Computed values

tetragonal C2Co6MgTi (#123) | PBEsol | unit cell volume (Z = 1): 103.5 Å³
tetragonal AuBa2Sr2Zn (#115) | r²SCAN+D4+SOC | unit cell volume (Z = 1): 241.6 Å³ | volume per atom: 40.26 Å³
triclinic As2CrO9Zn2 (#1) | PBE+U | unit cell volume: 412.4 Å³ | number of formula units Z: 2
tetragonal AgCuI2 (#115) | GFN1-xTB (tight binding) | unit-cell volume: 130.6 Å³ | number of atoms in the cell: 4 | volume per atom: 32.66 Å³
tetragonal BiNb2O8Y (#82) | r2SCAN | cell volume (Z = 2): 309.3 Å³
tetragonal C4Mo35 (#139) | r2SCAN | volume of the conventional unit cell: 1143 Å³ | number of formula units Z: 2 | volume per atom: 14.66 Å³
monoclinic AsBaMoO8P (#8) | PW91 | cell volume V (Z = 2): 360.3 Å³
tetragonal Cu2Si2Y (#139) | HSE06 | cell volume V (10 atoms): 157.3 Å³ | volume per atom: 15.73 Å³
MnCu2 (Pnma) | SevenNet-0 (machine-learned potential) (remark: doubtful: it relaxed to a cell whose proportions differ from the given one's by over 8%) | volume of the unit cell (12 atoms): 152.9 Å³
tetragonal BC2La2 (#139) | r2SCAN | conventional cell volume (10 atoms): 173.7 Å³
monoclinic TaTe4Zr (#10) | vdW-DF-cx | unit cell volume: 168.3 Å³ | number of formula units Z: 1
monoclinic O6Si2Ti (#5) | rigid-ion Morse (force field) | unit cell volume: 258.4 Å³ | number of atoms in the cell: 18
monoclinic Pt4Ti3Zn2 (#12) | r2SCAN | unit cell volume: 281.5 Å³ | number of formula units Z: 2 | volume per atom: 15.64 Å³
tetragonal GeMg2Ni4Zr (#123) | SOGGA | volume of the conventional unit cell (8 atoms): 109.1 Å³ | volume per atom: 13.63 Å³
GaP (P42/mnm) | LDA | volume of the conventional unit cell: 168.1 Å³ | number of formula units Z: 4 | volume per atom: 21.02 Å³
cubic CLu3Pb (#221) | PET-OMAD-S (machine-learned potential) | cell volume (5 atoms): 106.3 Å³ | volume per atom: 21.25 Å³